1. AuRu2Y4 (R-3m): r2SCAN nearest neighbours (Y–Ru) 2.90 Å, nearest neighbours (Y–Au) 3.02 Å
2. Bi4Zn2Cu2Ca3 (P-3m1): r²SCAN+rVV10 electrons per atom (filled shells, Cu 3d) 9.8, band centre from the Fermi level (filled shells, Cu 3d) -3.30 eV, electrons per atom (filled shells, Zn 3d) 10, band centre from the Fermi level (filled shells, Zn 3d) -7.98 eV, electrons per atom (filled shells, Bi 6s) 1.8, band centre from the Fermi level (filled shells, Bi 6s) -11.66 eV
3. Ag3BrCl2 (Cc): r²SCAN+rVV10 computed band gap 1.46 eV
4. AlHf5C2 (P-6m2): PBEsol formation energy -0.62 eV per atom